Calculated properties

Crystal & Space group & Functional & Result \\
\hline
monoclinic SnHf$_4$S$_{10}$ & #12 & r²SCAN+D3(BJ) & conventional cell volume 673.3 Å³; number of formula units Z 2 \\
cubic RhMn & #221 & HSE06 & conventional cell volume 29.36 Å³; number of formula units Z 1; volume per atom 14.68 Å³ \\
cubic Cu$_5$Ca & #216 & PBE+D4 & conventional cell volume 343.1 Å³; number of atoms in the cell 24 \\
rhombohedral Mo$_2$WNb$_2$ & #166 & PBEsol & conventional cell volume (hexagonal axes) 242.8 Å³; number of formula units Z 3 \\
hexagonal Cu$_5$Pd & #189 & r²SCAN+D3(BJ)-ATM & conventional cell volume (Z = 1) 71.97 Å³ \\
TiNbSi2 & Pmm2 & PBEsol & conventional cell volume (Z = 1) 59.32 Å³; volume per atom 14.83 Å³ \\
Lu2TaAsO8 & Cm & PBEsol & conventional cell volume (24 atoms) 284.9 Å³ \\
orthorhombic PdNb$_5$ & #65 & optPBE-vdW & conventional cell volume 211.8 Å³; number of formula units Z 2 \\